First-principles data

Task: estimate the r2SCAN+rVV10 result for C10H8Cl2CuN2 [P-1].
Answer: elastic tensor component C45 3.1 GPa, elastic tensor component C46 2.7 GPa and elastic tensor component C56 0.7 GPa

Q: What does r2SCAN give for YBiO3 [Pnma]?
A: The elastic tensor component C44 is 72.2 GPa, the elastic tensor component C55 is 50.4 GPa and the elastic tensor component C66 is 54.7 GPa.

Q: What does r2SCAN+rVV10 give for C16H20CuN14 [P-1]?
A: The elastic tensor component C24 is 0.1 GPa, the elastic tensor component C25 is -2.3 GPa, the elastic tensor component C26 is -0.5 GPa, the elastic tensor component C34 is 0.0 GPa, the elastic tensor component C35 is 10.3 GPa and the elastic tensor component C36 is 0.4 GPa.

Q: What does r2SCAN give for Y6ZrO12 [R-3]?
A: The elastic tensor component C11 is 260 GPa, the elastic tensor component C12 is 122 GPa, the elastic tensor component C13 is 102 GPa, the elastic tensor component C33 is 259 GPa, the elastic tensor component C44 is 75.4 GPa and the elastic tensor component C14 is 0.1 GPa.

Q: What does r2SCAN+rVV10 give for Na2S·5H2O [Cmcm]?
A: The elastic tensor component C11 is 54.4 GPa, the elastic tensor component C12 is 22.4 GPa, the elastic tensor component C13 is 23.2 GPa, the elastic tensor component C22 is 47.1 GPa, the elastic tensor component C23 is 16.6 GPa and the elastic tensor component C33 is 59.1 GPa.

Q: What does r2SCAN+rVV10 give for Ba3Te2F2 [C2/m]?
A: The elastic tensor component C11 is 57.4 GPa, the elastic tensor component C12 is 16.1 GPa, the elastic tensor component C13 is 24.8 GPa, the elastic tensor component C22 is 74.9 GPa, the elastic tensor component C23 is 40.2 GPa and the elastic tensor component C33 is 68.0 GPa.

Task: estimate the r2SCAN+rVV10 and r2SCAN result for Sr3SnS4 [Pmm2].
Answer: elastic tensor component C44 18.0 GPa, elastic tensor component C55 50.3 GPa and elastic tensor component C66 21.1 GPa

Q: What does r2SCAN+rVV10 give for AgGa5Te8 [C2]?
A: The elastic tensor component C44 is 26.7 GPa, the elastic tensor component C55 is 13.1 GPa, the elastic tensor component C66 is 27.8 GPa, the elastic tensor component C15 is 0.3 GPa, the elastic tensor component C25 is 0.1 GPa and the elastic tensor component C35 is -0.3 GPa.

Task: estimate the r2SCAN+U result for CaMg2VF8 [Cmmm].
Answer: elastic tensor component C44 23.4 GPa, elastic tensor component C55 57.3 GPa and elastic tensor component C66 13.4 GPa

Q: What does r2SCAN give for BiSc6Se5 [C2/m]?
A: The elastic tensor component C11 is 138 GPa, the elastic tensor component C12 is 45.6 GPa, the elastic tensor component C13 is 61.8 GPa, the elastic tensor component C22 is 138 GPa, the elastic tensor component C23 is 62.4 GPa and the elastic tensor component C33 is 123 GPa.

Q: What does r2SCAN give for Sr2PdCuGa4 [Amm2]?
A: The elastic tensor component C11 is 99.2 GPa, the elastic tensor component C12 is 53.9 GPa, the elastic tensor component C13 is 29.1 GPa, the elastic tensor component C22 is 122 GPa, the elastic tensor component C23 is 31.6 GPa and the elastic tensor component C33 is 80.0 GPa.

Q: What does r2SCAN give for AlNb3(AsO4)6 [R3]?
A: The elastic tensor component C11 is 94.8 GPa, the elastic tensor component C12 is 5.3 GPa, the elastic tensor component C13 is 25.4 GPa, the elastic tensor component C33 is 55.2 GPa, the elastic tensor component C44 is 33.6 GPa and the elastic tensor component C14 is -4.3 GPa.